Calculated properties

## NaIF$_{6}$ (space group #148)
DFT-HSE06 results
total spin moment per formula unit: 0.00 μB

## MnBa$_{2}$O$_{4}$ (space group #139)
r2SCAN+U results
magnetic moment per formula unit: 0.00 μB

## potassium amide (KNH$_{2}$) (space group #11)
r2SCAN+rVV10 results
total spin moment: 0.00 μB per formula unit

## KHgSbTe3 (space group P21/c)
DFT-r2SCAN results
total magnetic moment per formula unit: 0.00 μB

## CoSbO$_{3}$ (space group #99)
rev-vdW-DF2 results
net moment: 0.00 μB/formula unit

## Cd$_{2}$MgTh (space group #225)
DFT-r2SCAN results
magnetic moment: 0.00 μB/formula unit

## Zr$_{3}$HfSi$_{8}$ (space group #25)
DFT-r2SCAN results
total magnetic moment per formula unit: 0.00 μB

## CoCd$_{2}$Ge$_{2}$O$_{7}$ (space group #113)
PBE+U results
total spin moment: 0.00 μB/formula unit

## FeMgF$_{6}$ (space group #102)
DFT-r2SCAN results
total spin moment: 0.00 μB per formula unit

## Be$_{2}$MgH$_{6}$ (space group #4)
DFT-r2SCAN results
total spin moment: 0.00 μB per formula unit

## FeTlCl$_{4}$ (space group #31)
DFT-PBE results
magnetic moment: 0.00 μB per formula unit

## PtNi (space group #187)
vdW-DF-cx results
magnetic moment: 1.03 μB per formula unit

## trippkeite copper(II) metaarsenite
PBE+D3 results
remark: in its own antiferromagnetic order
total spin moment: 0.00 μB per formula unit

## MgZnGa (space group Pnma)
DFT-r2SCAN results
total magnetic moment: 0.00 μB/formula unit

## MgY$_{2}$GeO$_{6}$ (space group #26)
DFT-r2SCAN results
magnetic moment: 0.00 μB/formula unit

## MnScGe (space group #189)
DFT-HSE06 results
remark: other calculations of this phase find no net moment
total magnetic moment: 3.57 μB/formula unit

## MgBeS2 (space group I-42d)
DFT-HSE06 results
net moment per formula unit: 0.00 μB

## Cu$_{2}$ThP$_{2}$ (space group #164)
DFT-r2SCAN results
magnetic moment: 0.00 μB/formula unit

## Pb2Al2S3 (space group P-3m1)
DFT-r2SCAN results
magnetic moment: 0.00 μB per formula unit

## Fe$_{2}$PbLiF$_{9}$ (space group #15)
PBE+U results
net magnetic moment: 0.00 μB/formula unit

## Sn$_{4}$PtIrEu$_{2}$ (space group #38)
DFT-r2SCAN results
net moment: 0.00 μB/formula unit

## NO$_{6}$Zr$_{2}$PF$_{6}$ (space group #109)
DFT-r2SCAN results
net magnetic moment: 0.00 μB/formula unit

## FeNaO$_{3}$ (space group #167)
PBEsol+SOC results
remark: not the ground state
total spin moment per formula unit: 0.00 μB

## monazite cerium(III) phosphate
r2SCAN+U results
net moment: 1.00 μB/formula unit

## RuMnBa$_{4}$O$_{8}$ (space group #65)
r2SCAN+U results
magnetic moment per formula unit: 0.00 μB

## AgGdS$_{2}$ (space group #166)
r2SCAN+rVV10 results
total magnetic moment: 0.00 μB per formula unit

## CoTeO$_{4}$ (space group #14)
r2SCAN+U results
total magnetic moment: 0.00 μB/formula unit

## Pd$_{3}$Fe$_{2}$Mn (space group #123)
DFT-PBE results
remark: another spin order may be lower
net magnetic moment: 10.95 μB/formula unit

## GaRuO4 (space group P21/c)
DFT-r2SCAN results
total magnetic moment: 0.00 μB/formula unit

## dimanganese arsenide (Mn$_{2}$As) (space group #129)
DFT-r2SCAN results
remark: other calculations of this phase find no net moment
total spin moment: 7.47 μB/formula unit

## SnInAgSe$_{4}$ (space group #82)
HSE06+D3 results
total spin moment: 0.00 μB/formula unit

## HfSeI (space group #131)
DFT-r2SCAN results
net moment per formula unit: 0.00 μB